r2SCAN+U shifted to the HSE06 gap run on K2FeO3 (C2/c) finished: calculated E_onset − E_g = 0.00 eV, direct absorption onset at α = 10 μm⁻¹ = 2.76 eV, 589 nm absorption coefficient due to k-conserving transitions = 0.00 per μm, theoretical maximum power conversion efficiency of a 0.5 μm thick solar cell from direct absorption = 17.1 %
r2SCAN+U+rVV10 shifted to the HSE06 gap run on Tl2AgVCl6 (C2/m) finished: calculated E_onset − E_g = 0.11 eV, direct absorption onset at α = 10 μm⁻¹ = 4.17 eV, 589 nm absorption coefficient due to k-conserving transitions = 0.00 per μm, theoretical maximum power conversion efficiency of a 0.5 μm thick solar cell from direct absorption = 5.1 %
r2SCAN shifted to the HSE06 gap run on Mg3CrN3 (Cmcm) finished: calculated E_onset − E_g = 0.01 eV, direct absorption onset at α = 10 μm⁻¹ = 1.93 eV, theoretical maximum power conversion efficiency of a 0.5 μm thick solar cell from direct absorption = 30.0 %
r2SCAN+rVV10 shifted to the HSE06 gap run on Na3La2PuSe6 (C2/m) finished: calculated E_onset − E_g = 0.63 eV, direct absorption onset at α = 10 μm⁻¹ = 3.98 eV, 589 nm absorption coefficient due to k-conserving transitions = 0.00 per μm, theoretical maximum power conversion efficiency of a 0.5 μm thick solar cell from direct absorption = 3.5 %
r2SCAN+rVV10 shifted to the HSE06 gap run on Ag2CdSnS4 (Pc) finished: calculated E_onset − E_g = 0.04 eV, direct absorption onset at α = 10 μm⁻¹ = 2.80 eV, 589 nm absorption coefficient due to k-conserving transitions = 5.9 per μm, theoretical maximum power conversion efficiency of a 0.5 μm thick solar cell from direct absorption = 29.1 %
r2SCAN+rVV10 shifted to the HSE06 gap run on Ba2InTe4 (P-1) finished: calculated E_onset − E_g = 0.06 eV, direct absorption onset at α = 10 μm⁻¹ = 2.61 eV, 589 nm absorption coefficient due to k-conserving transitions = 3.0 per μm, theoretical maximum power conversion efficiency of a 0.5 μm thick solar cell from direct absorption = 29.0 %
r2SCAN shifted to the HSE06 gap run on AgRuF6 (R-3) finished: calculated E_onset − E_g = 0.00 eV, direct absorption onset at α = 10 μm⁻¹ = 2.07 eV, 589 nm absorption coefficient due to k-conserving transitions = 22 per μm, theoretical maximum power conversion efficiency of a 0.5 μm thick solar cell from direct absorption = 19.4 %
r2SCAN shifted to the HSE06 gap run on MnIn2AlS6 (C2/c) finished: calculated E_onset − E_g = 0.15 eV, direct absorption onset at α = 10 μm⁻¹ = 2.43 eV, 589 nm absorption coefficient due to k-conserving transitions = 7.9 per μm, theoretical maximum power conversion efficiency of a 0.5 μm thick solar cell from direct absorption = 28.7 %
r2SCAN+U shifted to the HSE06 gap run on In3UBr7 (P1) finished: calculated E_onset − E_g = 0.08 eV, direct absorption onset at α = 10 μm⁻¹ = 3.45 eV, 589 nm absorption coefficient due to k-conserving transitions = 2.5 per μm, theoretical maximum power conversion efficiency of a 0.5 μm thick solar cell from direct absorption = 20.3 %
r2SCAN+rVV10 shifted to the HSE06 gap run on Sr5In2As6 (Pbam) finished: calculated E_onset − E_g = 0.56 eV, direct absorption onset at α = 10 μm⁻¹ = 2.00 eV, 589 nm absorption coefficient due to k-conserving transitions = 12 per μm, theoretical maximum power conversion efficiency of a 0.5 μm thick solar cell from direct absorption = 16.8 %
r2SCAN shifted to the HSE06 gap run on NdYCrN4 (P21/m) (remark: 4f levels left out) finished: calculated E_onset − E_g = 0.45 eV, direct absorption onset at α = 10 μm⁻¹ = 2.94 eV, 589 nm absorption coefficient due to k-conserving transitions = 0.00 per μm, theoretical maximum power conversion efficiency of a 0.5 μm thick solar cell from direct absorption = 8.4 %
r2SCAN+rVV10 shifted to the HSE06 gap run on TlAgPaTe3 (Cmcm) finished: calculated E_onset − E_g = 0.19 eV, direct absorption onset at α = 10 μm⁻¹ = 3.14 eV, 589 nm absorption coefficient due to k-conserving transitions = 1.2 per μm, theoretical maximum power conversion efficiency of a 0.5 μm thick solar cell from direct absorption = 16.7 %
r2SCAN+rVV10 shifted to the HSE06 gap run on thallous triiodide (Pnma) finished: calculated E_onset − E_g = 0.12 eV, direct absorption onset at α = 10 μm⁻¹ = 2.58 eV, 589 nm absorption coefficient due to k-conserving transitions = 0.00 per μm, theoretical maximum power conversion efficiency of a 0.5 μm thick solar cell from direct absorption = 15.2 %
r2SCAN+rVV10 shifted to the HSE06 gap run on Se2F (P1) finished: calculated E_onset − E_g = 0.03 eV, direct absorption onset at α = 10 μm⁻¹ = 2.08 eV, theoretical maximum power conversion efficiency of a 0.5 μm thick solar cell from direct absorption = 24.7 %
r2SCAN shifted to the HSE06 gap run on Sr2CeCu2Se5 (C2/m) finished: calculated E_onset − E_g = 0.19 eV, direct absorption onset at α = 10 μm⁻¹ = 1.78 eV, 589 nm absorption coefficient due to k-conserving transitions = 21 per μm, theoretical maximum power conversion efficiency of a 0.5 μm thick solar cell from direct absorption = 26.5 %
r2SCAN+rVV10 shifted to the HSE06 gap run on BaHfSe3 (C2/c) finished: calculated E_onset − E_g = 0.03 eV, direct absorption onset at α = 10 μm⁻¹ = 1.42 eV
r2SCAN+rVV10 shifted to the HSE06 gap run on Tl2CdSnSe4 (I-42m) finished: calculated E_onset − E_g = 1.02 eV, direct absorption onset at α = 10 μm⁻¹ = 2.45 eV, 589 nm absorption coefficient due to k-conserving transitions = 0.67 per μm, theoretical maximum power conversion efficiency of a 0.5 μm thick solar cell from direct absorption = 10.2 %
r2SCAN+rVV10 shifted to the HSE06 gap run on C21H13ClO (P-1) finished: calculated E_onset − E_g = 0.01 eV, direct absorption onset at α = 10 μm⁻¹ = 2.66 eV, 589 nm absorption coefficient due to k-conserving transitions = 0.00 per μm, theoretical maximum power conversion efficiency of a 0.5 μm thick solar cell from direct absorption = 10.1 %
r2SCAN+rVV10 shifted to the HSE06 gap run on KPdPaSe3 (Cmcm) finished: calculated E_onset − E_g = 0.36 eV, direct absorption onset at α = 10 μm⁻¹ = 2.08 eV, theoretical maximum power conversion efficiency of a 0.5 μm thick solar cell from direct absorption = 22.0 %
r2SCAN shifted to the HSE06 gap with spin–orbit coupling run on tungsten(IV) selenide (P-6m2) finished: calculated E_onset − E_g = 0.14 eV, direct absorption onset at α = 10 μm⁻¹ = 2.27 eV, 589 nm absorption coefficient due to k-conserving transitions = 6.3 per μm, theoretical maximum power conversion efficiency of a 0.5 μm thick solar cell from direct absorption = 25.7 %
r2SCAN+rVV10 shifted to the HSE06 gap run on Ba4As2O (I4mm) finished: calculated E_onset − E_g = 0.03 eV, direct absorption onset at α = 10 μm⁻¹ = 2.30 eV, 589 nm absorption coefficient due to k-conserving transitions = 7.9 per μm, theoretical maximum power conversion efficiency of a 0.5 μm thick solar cell from direct absorption = 31.3 %
r2SCAN+rVV10 shifted to the HSE06 gap run on C34H32CoN6O6 (P-1) finished: calculated E_onset − E_g = 0.01 eV, direct absorption onset at α = 10 μm⁻¹ = 4.11 eV, 589 nm absorption coefficient due to k-conserving transitions = 0.00 per μm, theoretical maximum power conversion efficiency of a 0.5 μm thick solar cell from direct absorption = 11.7 %
r2SCAN+U+rVV10 shifted to the HSE06 gap run on RbScTiBr6 (C2/c) finished: calculated E_onset − E_g = 0.08 eV, direct absorption onset at α = 10 μm⁻¹ = 4.68 eV, 589 nm absorption coefficient due to k-conserving transitions = 0.00 per μm, theoretical maximum power conversion efficiency of a 0.5 μm thick solar cell from direct absorption = 7.2 %
r2SCAN shifted to the HSE06 gap run on ScAm2TaO6 (P21/c) finished: calculated E_onset − E_g = 0.10 eV, direct absorption onset at α = 10 μm⁻¹ = 1.59 eV, 589 nm absorption coefficient due to k-conserving transitions = 32 per μm, theoretical maximum power conversion efficiency of a 0.5 μm thick solar cell from direct absorption = 30.3 %
r2SCAN+U shifted to the HSE06 gap run on Mg2ScWO6 (P1) finished: calculated E_onset − E_g = 0.08 eV, direct absorption onset at α = 10 μm⁻¹ = 4.46 eV, 589 nm absorption coefficient due to k-conserving transitions = 2.4 per μm, theoretical maximum power conversion efficiency of a 0.5 μm thick solar cell from direct absorption = 17.3 %
r2SCAN shifted to the HSE06 gap run on NaPbCuS2 (P2/c) finished: calculated E_onset − E_g = 1.04 eV, direct absorption onset at α = 10 μm⁻¹ = 3.39 eV, 589 nm absorption coefficient due to k-conserving transitions = 0.00 per μm, theoretical maximum power conversion efficiency of a 0.5 μm thick solar cell from direct absorption = 3.9 %
r2SCAN+U shifted to the HSE06 gap run on SrGd2Co2O7 (P21) finished: calculated E_onset − E_g = 0.00 eV, direct absorption onset at α = 10 μm⁻¹ = 2.09 eV, theoretical maximum power conversion efficiency of a 0.5 μm thick solar cell from direct absorption = 23.8 %